Computed values

At the r²SCAN+U and HSE06 level, V4Mo2O13 in P1 (remark: signs depend on the cell's orientation) shows a piezo coefficient d31 of 0.2 pC/N, a piezo coefficient d32 of -2.1 pC/N, a piezo coefficient d33 of 4.8 pC/N, a piezo coefficient d34 of -5.9 pC/N, a piezo coefficient d35 of 8.4 pC/N and a piezo coefficient d36 of -3.1 pC/N.
According to r²SCAN+rVV10, ScTe in P-6m2 has a free-carrier plasma frequency of 2.28 eV, a root-mean-square Fermi velocity of 3.98 ×10⁵ m/s, a resistivity–mean free path product (ρλ) of 38.8 ×10⁻¹⁶ Ω m², a min. plasma freq. of 2.21 eV, an ω_p,max of 2.44 eV and a ρλ product along the best axis of 34.2 ×10⁻¹⁶ Ω m².